DFT results

hexagonal Mn₆ScSn₆ (P6/mmm) by DFT-r2SCAN => conventional cell volume (13 atoms) 243.5 Å³
Ba2PdH4 (I4/mmm) by DFT-PBEsol => unit cell volume 237.0 Å³, number of formula units Z 2, volume per atom 16.93 Å³